DFT results

r2SCAN gives HfZrIr3Ni3 (Pmmm) (2 + 2 superlattice) a mean bond length at the Zr site for 12-fold coordination of 2.727 angstrom.